Calculated properties

Nd3Cu2Hf(PO4)(SO4)3(TeO3)4 (P1)
functional: r2SCAN+U
cell volume V: 576.2 Å³
number of atoms in the cell: 42
volume per atom: 13.72 Å³

hexagonal niobium disilicide
functional: rVV10
cell volume V: 135.2 Å³
number of formula units Z: 3
volume per atom: 15.02 Å³

L12 Ag3Au (Pm-3m, No. 221)
functional: RPBE
cell volume V: 73.34 Å³
number of atoms in the cell: 4

C10H10Cl2 (P2_1, No. 4)
functional: r2SCAN+rVV10
cell volume V: 433.8 Å³
number of formula units Z: 2

Hf3Zr2TiC3N3 (P31m, No. 157)
functional: PET-OMAD-S (machine-learned potential)
cell volume V (Z = 1): 139.8 Å³
volume per atom: 11.65 Å³

rock-salt zinc sulfide
functional: DFT (PBE)
cell volume V (8 atoms): 131.6 Å³

HgTiNSb (P3m1, No. 156)
functional: DFT (PBE)
cell volume V: 97.83 Å³
number of atoms in the cell: 4

Al2PAs (P3m1, No. 156)
functional: GFN1-xTB (tight binding)
cell volume V: 171.9 Å³
number of formula units Z: 2

ordered KO3I0.5Cl0.5 (Pm, No. 6)
functional: DFT (PBEsol)
cell volume V (10 atoms): 182.3 Å³

NaReO3 (P2_1/m, No. 11)
functional: DFT (r2SCAN)
cell volume V (20 atoms): 219.4 Å³

Hf2MnAu (P4/mmm, No. 123)
functional: HSE12s
cell volume V: 71.11 Å³
number of atoms in the cell: 4
volume per atom: 17.78 Å³

cubic Laves phase HoRh2
functional: revPBE
cell volume V: 432.5 Å³
number of atoms in the cell: 24

Ba3ZrSn2O9 (P4/mmm, No. 123)
functional: SevenNet-l3i5 (machine-learned potential)
cell volume V (15 atoms): 224.0 Å³
volume per atom: 14.93 Å³

Pb3Zn2Se2Te3 (Imm2, No. 44)
functional: DFT (PBEsol)
cell volume V (20 atoms): 684.7 Å³

K6CSe (R-3m, No. 166)
functional: AM05
cell volume V (hexagonal axes, Z = 3): 998.7 Å³

α-PbO2-type SnO2 (Pbcn)
functional: rigid-ion Morse (force field)
cell volume V (Z = 4): 142.2 Å³
volume per atom: 11.85 Å³